Compound	Space group	Method	Volume of the unit cell [Å³]	Number of atoms in the cell	Volume per atom [Å³]
HgZnSSe	P4/mmm	DFT (r2SCAN)	80.62	4	20.16